DFT results

Ta₄GeSiC₂ (space group P6̄m2) by r2SCAN → states at the Fermi level per eV per atom of its element (Ta 5d) 0.40, states at the Fermi level per eV per atom of its element (Ge 4s) 0.031, states at the Fermi level per eV per atom of its element (Ge 4p) 0.27, states at the Fermi level per eV per atom of its element (Si 3p) 0.20, states at the Fermi level per eV per atom of its element (C 2p) 0.083